First-principles data

Calculations on MoSiC₂ (space group R3m) with PBEsol+DMFT yield a Sommerfeld coefficient of 3.828 mJ/(mol K²).
Calculations on PdSn (space group P63/mmc) with PBEsol+DMFT yield a Sommerfeld coefficient of 2.746 mJ/(mol K²).
Calculations on Ca₂Ag₂Al₃ (space group C2/m) with r²SCAN yield an energy above the ground-state hull of 50 meV per atom, an E_coh of 3.24 eV/atom, an electronic density of states at the Fermi level N(EF) of 0.43 per eV per atom, a band value of the electronic specific heat coefficient of 7.07 mJ/(mol K²) and a D_calc of 4.19 g/cm³.
With PBEsol+DMFT, we obtain for V2Sn (space group I4/mmm) (at 9 GPa) a Sommerfeld coefficient of 6.618 mJ/(mol K²).